Calculated properties

Q: What does r2SCAN meta-GGA give for Pd2Tl (No. 62)?
A: The shear modulus is 29.2 GPa, the Young's modulus is 81.5 GPa, the Poisson ratio is 0.39, the density is 13.3 g/cm³, the hydrostatic bulk modulus is 128 GPa and the universal anisotropy index is 1.1.

As measured, Au (Fm-3m) has a longitudinal speed of sound of 3.24 km/s (293 K, hard drawn), a transverse speed of sound of 1.2 km/s (approximate) and a Debye temperature of 165 K (fcc).
Q: What does MACE-MPA-0 (machine-learned potential) give for face-centered cubic Au?
A: The longitudinal speed of sound in a polycrystal is 2.985 km/s, the transverse speed of sound in a polycrystal is 1.038 km/s and the elastic Debye temperature is 133.8 K.

Q: What does AM05 give for Ta2O5 (No. 12) (-2% biaxial strain in the (100) plane)?
A: The energy relative to the unstrained cell is 6.274 meV/atom and the mean in-plane stress, positive in tension is -2.810 GPa.

Q: What does r2SCAN meta-GGA give for TaZnGaAl (No. 119)?
A: The interband ε2 (0.5 eV) is 16, the interband ε2 (0.75 eV) is 12, the interband ε2 (1 eV) is 15, the interband ε2 (1.25 eV) is 18, the interband ε2 (1.5 eV) is 13 and the interband ε2 (2 eV) is 14.